Calculations on SnW2O8 (tin tungsten oxide) in P-3m1 with HSE06+BSE yield an EB of the lowest-lying direct exciton of 2.148 eV, a spectral position of the lowest-energy bright exciton of 3.768 eV and a RI at 589 nm (incl. excitons) of 1.826. Calculations on ZnSnCl6 (zinc tin chloride) in R-3 with HSE06+BSE yield an EB of the lowest-lying direct exciton of 0.549 eV and a spectral position of the lowest-energy bright exciton of 2.603 eV. With HSE06+BSE, we obtain for Rb2MgGeO4 in I-4 an EB of the lowest-lying direct exciton of 0.722 eV and a RI at 589 nm (incl. excitons) of 1.774. Calculations on K2HfH6 in P-62m with HSE06+BSE yield an EB of the lowest-lying direct exciton of 1.065 eV, a spectral position of the lowest-energy bright exciton of 4.192 eV and a RI at 589 nm (incl. excitons) of 2.164. Calculations on AuCuGa2O4 (gold copper gallium oxide) in P-6m2 (at 16 GPa) with HSE06+BSE yield an EB of the lowest-lying direct exciton of 0.209 eV and a RI at 589 nm (incl. excitons) of 3.022. Calculations on MgC2 (magnesium carbide) in P42/mnm (+0.75% biaxial strain in the (110) plane) with G0W0+BSE yield an EB of the lowest-lying direct exciton of 0.507 eV and a RI at 589 nm (incl. excitons) of 2.012. Experimentally, unstrained GeO2 (quartz, P3121) has a refractive index of 1.735. With G0W0+BSE, we obtain for α-quartz GeO2 in P3121 (+6.75% shear strain between [1-100] and [11-20]) an EB of the lowest-lying direct exciton of 0.715 eV, a spectral position of the lowest-energy bright exciton of 5.768 eV and a RI at 589 nm (incl. excitons) of 1.757. Calculations on NaLaIn2Br6 in R3 with G0W0+BSE (remark: doubtful) yield an EB of the lowest-lying direct exciton of 1.036 eV, a spectral position of the lowest-energy bright exciton of 4.931 eV and a RI at 589 nm (incl. excitons) of 1.926. With HSE06+BSE, we obtain for ilmenite-type ZnTiO3 in R-3 an EB of the lowest-lying direct exciton of 0.530 eV, a spectral position of the lowest-energy bright exciton of 4.263 eV and a RI at 589 nm (incl. excitons) of 2.333. With G0W0+BSE, we obtain for ordered Hf0.5Zr0.25Ti0.25O2 in C2/m an EB of the lowest-lying direct exciton of 0.585 eV and a RI at 589 nm (incl. excitons) of 2.172. With HSE06+BSE, we obtain for BaHfAsPO8 in Cm (+0.8% biaxial strain in the (100) plane) an EB of the lowest-lying direct exciton of 1.592 eV, a spectral position of the lowest-energy bright exciton of 4.896 eV and a RI at 589 nm (incl. excitons) of 1.804. With HSE06+BSE, we obtain for KO (potassium oxide) in P-62m an EB of the lowest-lying direct exciton of 2.815 eV. With HSE06+BSE, we obtain for Ba3SrNb2O9 (barium strontium niobium oxide) in P-3m1 (+1.2% biaxial strain in the (0001) plane) an EB of the lowest-lying direct exciton of 0.709 eV, a spectral position of the lowest-energy bright exciton of 3.884 eV and a RI at 589 nm (incl. excitons) of 2.211. With HSE06+BSE, we obtain for ordered BCl1.5I1.5 in P-6 (at 0.5 GPa) an EB of the lowest-lying direct exciton of 2.087 eV and a spectral position of the lowest-energy bright exciton of 2.847 eV. Calculations on CsSrBiBr6 (cesium strontium bismuth bromide) in P312 with HSE06+BSE yield an EB of the lowest-lying direct exciton of 1.279 eV, a spectral position of the lowest-energy bright exciton of 3.225 eV and a RI at 589 nm (incl. excitons) of 2.055. Calculations on SnF4 (tin fluoride) in C2/c with G0W0+BSE yield an EB of the lowest-lying direct exciton of 1.391 eV, a spectral position of the lowest-energy bright exciton of 5.423 eV and a RI at 589 nm (incl. excitons) of 1.589. With HSE06+BSE, we obtain for C6H5N3OS in P21 an EB of the lowest-lying direct exciton of 2.440 eV and a spectral position of the lowest-energy bright exciton of 2.525 eV. Calculations on PbCdF4 (lead cadmium fluoride) in C2/m (on the lattice of PbCuF4) with HSE06+BSE yield an EB of the lowest-lying direct exciton of 0.860 eV, a spectral position of the lowest-energy bright exciton of 4.273 eV and a RI at 589 nm (incl. excitons) of 1.894. In the lab, BaF2 (Fm-3m) shows a refractive index of 1.49 (at 325 nm). With HSE06+BSE, we obtain for cubic BaF2 in Fm-3m an EB of the lowest-lying direct exciton of 1.276 eV, a spectral position of the lowest-energy bright exciton of 7.600 eV and a RI at 589 nm (incl. excitons) of 1.625. With HSE06+BSE, we obtain for Pb2Lu2ZnW2O12 in R-3 (remark: doubtful) an EB of the lowest-lying direct exciton of 0.370 eV and a RI at 589 nm (incl. excitons) of 2.514. In the lab, LiNbO3 (R3c) shows a refractive index of 2.23. With HSE06+BSE, we obtain for ilmenite-type LiNbO3 in R-3 an EB of the lowest-lying direct exciton of 0.996 eV, a spectral position of the lowest-energy bright exciton of 4.532 eV and a RI at 589 nm (incl. excitons) of 2.215. In the lab, SrTiO3 (phase not stated) shows a refractive index of 2.38 (4.2 to 300 K). With HSE06+BSE, we obtain for SrTiO3 (strontium titanium oxide) in P21/m an EB of the lowest-lying direct exciton of 1.849 eV, a spectral position of the lowest-energy bright exciton of 4.318 eV and a RI at 589 nm (incl. excitons) of 1.948. With G0W0+BSE, we obtain for tetragonal KN3 (-1% uniaxial strain along [100]) an EB of the lowest-lying direct exciton of 3.001 eV, a spectral position of the lowest-energy bright exciton of 6.946 eV and a RI at 589 nm (incl. excitons) of 1.604. Calculations on C3H7NO2 in P-1 (at 2 GPa) with HSE06+BSE yield an EB of the lowest-lying direct exciton of 3.283 eV, a spectral position of the lowest-energy bright exciton of 5.931 eV and a RI at 589 nm (incl. excitons) of 1.657.